Computed values

Task: estimate the PET-MAD-S 1.6+D3(BJ) (machine-learned potential) result for CdGa2S4 (space group #227).
Answer: cell volume (Z = 8) 1112 Å³

Task: estimate the r²SCAN+U result for Na5NiO4 (space group #61).
Answer: cell volume 1071 Å³ and number of atoms in the cell 80

Q: What does HSE12s give for rutile SnO2 (space group #136)?
A: The cell volume is 70.82 Å³ and the number of atoms in the cell is 6.

Task: estimate the HSE03+SOC result for InGa3Al3Sb7 (space group R3m).
Answer: cell volume (hexagonal axes) 1264 Å³, number of formula units Z 3 and volume per atom 30.09 Å³